DFT results

Compound  Space group  Functional  Remark  Result
tetragonal SrPtCuSb2  P4/nmm  r2SCAN  -  density of electronic states at ε_F 0.28 per eV per atom
monoclinic FeAu5  C2/m  r2SCAN  -  E_form 0.1 eV atom⁻¹
monoclinic Zr3Pt2Ga4  C2/m  r2SCAN  -  Zr 4d PDOS at E_F (states/eV/Zr atom) 0.71; Pt 5d PDOS at E_F (states/eV/Pt atom) 0.23; Ga 4s PDOS at E_F (states/eV/Ga atom) 0.015; Ga 4p PDOS at E_F (states/eV/Ga atom) 0.11
orthorhombic La3AlSe6  Cmc2_1  r2SCAN  -  mean atomic volume 30 Å3/atom
monoclinic CoAsP  P2_1/c  r2SCAN shifted to the HSE06 gap  -  theoretical absorption threshold measured from the band-gap energy 0.39 eV; threshold energy for direct absorption of 10 per micrometer 1.29 eV; direct optical absorption coefficient α at λ = 589 nm 34 per μm; theoretical maximum power conversion efficiency of a 0.5 μm thick solar cell from direct absorption 18.0 %
MgGa2Al3  C2/m  r2SCAN  -  reflectance at 450 nm 88 %; reflectance at 550 nm 88 %; reflectance at 633 nm 88 %; reflectance at 650 nm 88 %
tetragonal LuAg4  I4/m  r2SCAN  metallic, and in good metals electrons carry most of the heat  κ_el at 300 K from the Wiedemann–Franz relation 83 W m⁻¹ K⁻¹; B/G 2.91; longitudinal sound velocity v_L 3.64 km s⁻¹; shear wave velocity 1.77 km s⁻¹; Debye sound velocity v_D 1.99 km s⁻¹; Debye temperature 223 K; minimum lattice thermal conductivity 0.57 W m⁻¹ K⁻¹
orthorhombic ZrPdAl2  Cmcm  r2SCAN  -  Zr 4d PDOS at E_F (states/eV/Zr atom) 0.83; Pd 4d PDOS at E_F (states/eV/Pd atom) 0.15; Al 3p PDOS at E_F (states/eV/Al atom) 0.16